Calculated properties

formula, space group, theory, shear modulus [GPa], modulus of elasticity in tension [GPa], Poisson's ratio ν, mass density [g/cm^3], K [GPa], Ranganathan–Ostoja-Starzewski anisotropy index
Ca3MgPd3, Cmcm, r2SCAN, 24.2, 63.4, 0.31, 4.79, 56.3, 0.17